Cd2URuO8 (space group Cmmm) by r2SCAN meta-GGA → unit cell volume 319.2 Å³, number of formula units Z 2, volume per atom 13.30 Å³
TaMo3 (space group Fm-3m) by EAM (force field) → unit cell volume (Z = 4) 257.5 Å³
hexagonal CaCu5 (space group #191) by r2SCAN meta-GGA → conventional cell volume 88.20 Å³, number of formula units Z 1, volume per atom 14.70 Å³
bcc In by DFT (PBEsol) → cell volume V (2 atoms) 52.06 Å³
monoclinic In5GaBAlP8 (space group #6) by PET-OMAD-S (machine-learned potential) → cell volume 353.2 Å³, number of formula units Z 1
orthorhombic PtTe (space group #63) by r2SCAN meta-GGA → unit cell volume 178.4 Å³, number of atoms in the cell 8, volume per atom 22.30 Å³
CuBe2GaTe4 (space group I-42m) by HSE06 hybrid DFT → cell volume V 398.1 Å³, number of formula units Z 2
orthorhombic La2IrPd (space group #38) by DFT (PBEsol) → cell volume V 188.9 Å³, number of atoms in the cell 8
tetragonal ScRhNi2 (space group #123) by PET-OMat-S (machine-learned potential) → cell volume V 54.21 Å³, number of atoms in the cell 4
trigonal Eu3(PO4)2 (space group #147) by r2SCAN+rVV10 → unit cell volume 213.5 Å³, number of atoms in the cell 13
hexagonal SbAgSn2Bi2 (space group #187) by PET-OMat-S (machine-learned potential) → cell volume V 168.7 Å³, number of atoms in the cell 6, volume per atom 28.12 Å³
rhombohedral YAlCO (space group #166) by r2SCAN meta-GGA → volume of the conventional unit cell (hexagonal axes, Z = 6) 320.4 Å³
RuAs (space group Pnma) by r2SCAN+rVV10 → unit cell volume (8 atoms) 120.6 Å³
monoclinic Hg4SSe3 (space group #6) by PET-MAD-S 1.6+D3(BJ) (machine-learned potential) → unit cell volume 226.9 Å³, number of formula units Z 1
cubic GaAg3 (space group #221) by OFR2 → volume of the conventional unit cell (Z = 1) 65.84 Å³, volume per atom 16.46 Å³
trigonal VCo3Be2 (space group #164) by DFT (PBEsol) → volume of the conventional unit cell 56.88 Å³, number of formula units Z 1
B2 PdCu (space group #221) by PET-OMat-S (machine-learned potential) → conventional cell volume 27.24 Å³, number of formula units Z 1
orthorhombic Mn2SnO4 (space group #74) by r2SCAN+U → unit cell volume (Z = 4) 352.8 Å³
orthorhombic MgBeSnO4 (space group #62) by HSE06 hybrid DFT → unit cell volume 278.0 Å³, number of atoms in the cell 28
orthorhombic HfSi2GeS8 (space group #35) by DFT-LDA → unit cell volume (24 atoms) 444.6 Å³
orthorhombic Li2In (space group #63) by r2SCAN meta-GGA → cell volume V 222.8 Å³, number of formula units Z 4, volume per atom 18.57 Å³
orthorhombic KYHgTe3 (space group #63) by r2SCAN+rVV10 → unit cell volume (Z = 4) 804.0 Å³
orthorhombic CaAgSb (space group #62) by SevenNet-l3i5 (machine-learned potential) → volume of the conventional unit cell 306.0 Å³, number of atoms in the cell 12
tetragonal LiMgNbO4 (space group #95) by r2SCAN meta-GGA → unit cell volume 312.2 Å³, number of atoms in the cell 28, volume per atom 11.15 Å³
orthorhombic NbWTa2Si4 (space group #25) by r2SCAN meta-GGA → volume of the conventional unit cell 125.6 Å³, number of formula units Z 1, volume per atom 15.70 Å³
CsKrF3 (space group Cmmm) by r2SCAN meta-GGA → unit cell volume 222.8 Å³, number of atoms in the cell 10, volume per atom 22.28 Å³
tetragonal Ba2CaWS6 (space group #87) by DFT (PBEsol) → conventional cell volume (20 atoms) 483.4 Å³, volume per atom 24.17 Å³
tetragonal TiMoVCrC2 (space group #99) by LAK → unit cell volume 68.84 Å³, number of formula units Z 1
rhombohedral AlGaF6 (space group #148) by PET-MAD-S 1.6 (machine-learned potential) → cell volume (hexagonal axes) 264.5 Å³, number of formula units Z 3, volume per atom 11.02 Å³
hexagonal Sr2Sb (space group #189) by r2SCAN meta-GGA → unit cell volume (9 atoms) 337.5 Å³
tetragonal YZr2Ru3 (space group #123) by r2SCAN meta-GGA → unit cell volume 108.4 Å³, number of atoms in the cell 6, volume per atom 18.06 Å³
cubic NaMg31Ge16 (space group #217) by B3LYP → unit cell volume 2125 Å³, number of atoms in the cell 96, volume per atom 22.14 Å³